First-principles data

## orthorhombic Cu2GeSe3 [Imm2], +1% biaxial strain in the (001) plane
r2SCAN meta-GGA results
longest center-to-vertex distance in the Ge coordination polyhedron: 2.511 angstrom
strain component in the direction normal to (001): -1.252 %